orthorhombic BaLuCo4O7 (space group Pna2_1)
functional: r²SCAN+U
absolute value of eQV_zz/h at the lutetium nucleus: 645 MHz
frequency of the uppermost Lu NQR line: 124 MHz